Formula; Symmetry; Functional; Reflectance (450 nm) [%]; Reflectance (550 nm) [%]; Reflectance (633 nm) [%]; Reflectance (650 nm) [%]
yttrium aluminum silicide (Y3Al3Si2); Cmcm, orthorhombic; r2SCAN meta-GGA; 51; 51; 53; 52
intermetallic ScRh4CuGa2; P4/mmm, tetragonal; r2SCAN meta-GGA; 52; 52; 49; 49
intermetallic HfCo2Ir; P4/mmm, tetragonal; r2SCAN meta-GGA; 55; 59; 55; 54
intermetallic ScHfFe2; P4/mmm, tetragonal; r2SCAN meta-GGA; 47; 52; 58; 59
intermetallic Ta6MoIr; I4/mmm, tetragonal; r2SCAN meta-GGA; 53; 54; 57; 58
intermetallic Ir2Ga9; Pc, monoclinic; r2SCAN meta-GGA; 58; 56; 56; 56
CaNi6P4; P-6m2; r2SCAN meta-GGA; 42; 42; 48; 48
intermetallic YZn2; Imma, orthorhombic; r2SCAN meta-GGA; 42; 52; 56; 57
samarium magnesium germanide (Sm2MgGe2); P4/mbm, tetragonal; r2SCAN meta-GGA; 48; 47; 46; 46
MgPd6In; I4mm; r2SCAN meta-GGA; 59; 62; 62; 63
scandium nickel sulfide (Sc2NiS); Cmcm, orthorhombic; r2SCAN meta-GGA; 40; 43; 50; 51
HfZr3Fe4; P4/mmm; r2SCAN meta-GGA; 50; 54; 54; 55
intermetallic Y2PtGa8; P4/mmm, tetragonal; r2SCAN meta-GGA; 66; 63; 63; 64
SnBF4; P21/c; r2SCAN meta-GGA; 37; 38; 30; 29
Ir6ZnGa5; Cmmm; r2SCAN meta-GGA; 46; 46; 49; 49
intermetallic SrPdPtGa5; Imm2, orthorhombic; r2SCAN meta-GGA; 61; 66; 67; 69
intermetallic Rh2CrGa; P4/mmm, tetragonal; r2SCAN meta-GGA; 48; 53; 53; 53
Zr5C3N2; R-3m, rhombohedral; r2SCAN meta-GGA; 30; 22; 24; 27
intermetallic TiTaFeRu; F-43m, cubic; r2SCAN meta-GGA; 57; 59; 56; 56
intermetallic ScIr2Al; P4/mmm, tetragonal; r2SCAN meta-GGA; 47; 48; 47; 47
intermetallic La3RhAu; Cmcm, orthorhombic; r2SCAN meta-GGA; 40; 50; 60; 61
TiCuAs2; P4/nmm; r2SCAN meta-GGA; 51; 54; 58; 59
La2Pt6ZnB; R-3m; r2SCAN meta-GGA; 50; 56; 52; 52
yttrium scandium sulfide (Y3Sc5S8); R-3m, rhombohedral; r2SCAN meta-GGA; 29; 68; 82; 84
cerium niobium oxide (Ce4NbO10); R-3m, rhombohedral; r2SCAN+U; 30; 23; 21; 21
Ni2TiGe; Fm-3m; r2SCAN meta-GGA; 52; 46; 46; 44
intermetallic Sr3Au8; Immm, orthorhombic; r2SCAN meta-GGA; 39; 47; 56; 57
intermetallic Fe2IrZn; P4/mmm, tetragonal; r2SCAN meta-GGA; 57; 62; 66; 66
cubic Laves phase EuRh2; -; r2SCAN meta-GGA; 55; 66; 69; 69
intermetallic BaCu2Zn2; C2/c, monoclinic; r2SCAN meta-GGA; 50; 57; 61; 62
magnesium palladium phosphide (Mg2Pd21P6); Fm-3m, cubic; r2SCAN meta-GGA; 44; 58; 60; 60
tungsten molybdenum cobalt boride (W2MoCoB3); Cmcm, orthorhombic; r2SCAN meta-GGA; 52; 58; 59; 59